At the r2SCAN level, hexagonal CSbSc₂ (P6₃/mmc) shows a magnetic moment of 0.00 μB/formula unit. At the PBEsol level, FeCo2PdN (P4/mmm) shows a magnetic moment of 5.97 μB/formula unit. According to r2SCAN, cubic Fe₄Sb₁₂Y (Im3̄) has a magnetic moment of 0.00 μB/formula unit. According to r2SCAN, MnFe4CoRh2 (P4/mmm) has a magnetic moment of 19.24 μB/formula unit. According to r2SCAN, monoclinic BaFe₂O₂Se₂ (C2/m) has a magnetic moment of 0.00 μB/formula unit. According to optB86b-vdW, tetragonal BaMnSb₂ (I4/mmm) has a magnetic moment of 0.00 μB/formula unit. At the r2SCAN level, Pd2PtAl6 (Immm) shows a magnetic moment of 0.00 μB/formula unit. According to r2SCAN, rhombohedral Ge₃Rh₂S₃ (R3̄) has a magnetic moment of 0.00 μB/formula unit. According to PBE, orthorhombic Cu₃PS₄ (Pmn2₁) has a magnetic moment of 0.00 μB/formula unit. At the PBEsol level, orthorhombic CuSi₄Ti₂ (Cmcm) shows a magnetic moment of 0.00 μB/formula unit. According to LDA, MnGeO4 (Cmmm) (remark: not the ground state) has a magnetic moment of 2.95 μB/formula unit. At the r2SCAN level, Rh4Si5 (P21/m) shows a magnetic moment of 0.00 μB/formula unit. According to r2SCAN, Hg6TiP4Cl7 (Pa-3) has a magnetic moment of 0.00 μB/formula unit. According to r2SCAN+U, cubic Br₆Cs₂NaU (Fm3̄m) has a magnetic moment of 3.0 μB/formula unit. According to AM05, cubic FeInMn₂ (F4̄3m) (remark: not the ground state) has a magnetic moment of 7.07 μB/formula unit. According to r2SCAN, Ti4Cr2Sn2Ge3 (Ibam) has a magnetic moment of 0.00 μB/formula unit.